Ti4PdC2 (space group Cmcm, #63) by r²SCAN -> convex hull distance ΔE_hull 52 meV per atom, cohesive energy 6.19 eV/atom, Fermi-level density of states 0.51 per eV per atom, bare linear specific-heat coefficient γ_b 8.40 mJ/(mol K²), crystal density 5.86 g/cm3
Sr2Rh3PtGe4 (space group P-4m2, #115) by r²SCAN -> convex hull distance ΔE_hull 98 meV per atom, cohesive energy 4.87 eV/atom, Fermi-level density of states 0.69 per eV per atom, bare linear specific-heat coefficient γ_b 16.3 mJ/(mol K²), crystal density 8.52 g/cm3, DFT+SOC formation energy -0.748 eV/atom
Y8RhPt5 (space group I-4) by r²SCAN -> convex hull distance ΔE_hull 37 meV per atom, cohesive energy 5.87 eV/atom, Fermi-level density of states 0.50 per eV per atom, bare linear specific-heat coefficient γ_b 16.5 mJ/(mol K²), crystal density 9.05 g/cm3, DFT+SOC formation energy -1.076 eV/atom
KMnPu2Se4 (space group Cmcm, #63) by r2SCAN+rVV10 -> convex hull distance ΔE_hull 41 meV per atom, cohesive energy 4.44 eV/atom, Fermi-level density of states 0.70 per eV per atom, bare linear specific-heat coefficient γ_b 13.20 mJ/(mol K²), crystal density 6.76 g/cm3, DFT+SOC formation energy -1.586 eV/atom
Ba4SrPu3O12 (space group Im-3m) by r²SCAN -> convex hull distance ΔE_hull 37 meV per atom, cohesive energy 5.86 eV/atom, Fermi-level density of states 0.75 per eV per atom, bare linear specific-heat coefficient γ_b 35.4 mJ/(mol K²), crystal density 7.55 g/cm3, DFT+SOC formation energy -3.214 eV/atom
Zr6RuSn2 (space group P-62m, #189) by r²SCAN -> convex hull distance ΔE_hull 29 meV per atom, cohesive energy 5.72 eV/atom, Fermi-level density of states 1.13 per eV per atom, bare linear specific-heat coefficient γ_b 24.03 mJ/(mol K²), crystal density 7.47 g/cm3, DFT+SOC formation energy -0.508 eV/atom
CrRhPt14 (space group P4/mmm, #123) by r²SCAN -> convex hull distance ΔE_hull 6 meV per atom, cohesive energy 5.62 eV/atom, Fermi-level density of states 1.39 per eV per atom, bare linear specific-heat coefficient γ_b 52.3 mJ/(mol K²), crystal density 19.85 g/cm3, DFT+SOC formation energy -0.090 eV/atom
Sc4TiIn3 (space group I4/mmm, #139) by r²SCAN -> convex hull distance ΔE_hull 6 meV per atom, cohesive energy 3.95 eV/atom, Fermi-level density of states 0.52 per eV per atom, bare linear specific-heat coefficient γ_b 9.76 mJ/(mol K²), crystal density 5.38 g/cm3
AlB2-type ThNi2 by r²SCAN -> convex hull distance ΔE_hull 36 meV per atom, cohesive energy 5.45 eV/atom, Fermi-level density of states 1.08 per eV per atom, bare linear specific-heat coefficient γ_b 7.62 mJ/(mol K²), crystal density 10.68 g/cm3, DFT+SOC formation energy -0.391 eV/atom
Gd2Cr2C3 (space group C2/m, #12) by r²SCAN -> convex hull distance ΔE_hull 10 meV per atom, cohesive energy 5.69 eV/atom, Fermi-level density of states 0.54 per eV per atom, bare linear specific-heat coefficient γ_b 8.89 mJ/(mol K²), crystal density 7.82 g/cm3
La3Au3Zn8 (space group Immm) by r²SCAN -> convex hull distance ΔE_hull 50 meV per atom, cohesive energy 2.91 eV/atom, Fermi-level density of states 0.51 per eV per atom, bare linear specific-heat coefficient γ_b 16.8 mJ/(mol K²), crystal density 9.22 g/cm3, DFT+SOC formation energy -0.497 eV/atom
VFeRu (space group P-3m1) by r²SCAN -> convex hull distance ΔE_hull 30 meV per atom, cohesive energy 5.41 eV/atom, Fermi-level density of states 0.53 per eV per atom, bare linear specific-heat coefficient γ_b 3.78 mJ/(mol K²), crystal density 8.88 g/cm3
Cu2MnO4 (space group Fddd, #70) by r2SCAN+U -> convex hull distance ΔE_hull 165 meV per atom, Fermi-level density of states 0.23 per eV per atom, bare linear specific-heat coefficient γ_b 3.85 mJ/(mol K²), crystal density 5.21 g/cm3
RhCu5 (space group C2/m, #12) by r²SCAN -> convex hull distance ΔE_hull 15 meV per atom, cohesive energy 4.14 eV/atom, Fermi-level density of states 0.41 per eV per atom, bare linear specific-heat coefficient γ_b 5.76 mJ/(mol K²), crystal density 9.77 g/cm3
YAg4 (space group I4/m, #87) by r²SCAN -> convex hull distance ΔE_hull 15 meV per atom, cohesive energy 3.33 eV/atom, Fermi-level density of states 0.36 per eV per atom, bare linear specific-heat coefficient γ_b 4.20 mJ/(mol K²), crystal density 8.96 g/cm3
Fe2Al13 (space group P-1, #2) by r²SCAN -> convex hull distance ΔE_hull 80 meV per atom, cohesive energy 3.78 eV/atom, Fermi-level density of states 0.37 per eV per atom, bare linear specific-heat coefficient γ_b 13.1 mJ/(mol K²), crystal density 3.44 g/cm3
ScFe2Ga (space group Pmma, #51) by r²SCAN -> convex hull distance ΔE_hull 70 meV per atom, cohesive energy 4.32 eV/atom, Fermi-level density of states 0.57 per eV per atom, bare linear specific-heat coefficient γ_b 5.36 mJ/(mol K²), crystal density 6.08 g/cm3
Ba2Ca4Rh (space group I4/mmm, #139) by r²SCAN -> convex hull distance ΔE_hull 82 meV per atom, cohesive energy 2.65 eV/atom, Fermi-level density of states 0.52 per eV per atom, bare linear specific-heat coefficient γ_b 8.61 mJ/(mol K²), crystal density 2.70 g/cm3
L12 Ni3Ge (space group Pm-3m) by r²SCAN -> convex hull distance ΔE_hull 0.0 meV per atom, cohesive energy 4.70 eV/atom, Fermi-level density of states 0.53 per eV per atom, bare linear specific-heat coefficient γ_b 5.00 mJ/(mol K²), crystal density 9.37 g/cm3
Y3Pd4Ga4 (space group Immm, #71) by r²SCAN -> convex hull distance ΔE_hull 27 meV per atom, cohesive energy 4.52 eV/atom, Fermi-level density of states 0.58 per eV per atom, bare linear specific-heat coefficient γ_b 15.2 mJ/(mol K²), crystal density 7.75 g/cm3
LaRuGa4 (space group Cmcm) by r²SCAN -> convex hull distance ΔE_hull 105 meV per atom, cohesive energy 4.12 eV/atom, Fermi-level density of states 0.44 per eV per atom, bare linear specific-heat coefficient γ_b 6.24 mJ/(mol K²), crystal density 7.50 g/cm3
TmNi2Al3 (space group P6/mmm, #191) by r²SCAN -> convex hull distance ΔE_hull 0.0 meV per atom, Fermi-level density of states 0.35 per eV per atom, bare linear specific-heat coefficient γ_b 4.98 mJ/(mol K²), crystal density 6.62 g/cm3
AuIr5S8 (space group F-43m, #216) by r²SCAN -> convex hull distance ΔE_hull 135 meV per atom, cohesive energy 4.83 eV/atom, Fermi-level density of states 0.40 per eV per atom, bare linear specific-heat coefficient γ_b 13.0 mJ/(mol K²), crystal density 9.49 g/cm3, DFT+SOC formation energy -0.355 eV/atom
La2Ir3AuSi4 (space group P-4m2, #115) by r²SCAN -> convex hull distance ΔE_hull 71 meV per atom, cohesive energy 6.08 eV/atom, Fermi-level density of states 0.48 per eV per atom, bare linear specific-heat coefficient γ_b 11.4 mJ/(mol K²), crystal density 10.65 g/cm3, DFT+SOC formation energy -0.950 eV/atom